compound	symmetry	functional	result
Ti4C3Bi	R-3m, #166	r2SCAN+SOC	unit cell volume (hexagonal axes, 24 atoms) 313.6 Å³
rock-salt CsF	Fm-3m	DFT-r2SCAN	unit cell volume 217.3 Å³; number of formula units Z 4
SrLa4Ti4O15	P-3c1	DFT-r2SCAN	unit cell volume 587.0 Å³; number of atoms in the cell 48; volume per atom 12.23 Å³
Si2CGe	Cm, #8	PET-OMat-S (machine-learned potential)	unit cell volume (Z = 6) 369.4 Å³; volume per atom 15.39 Å³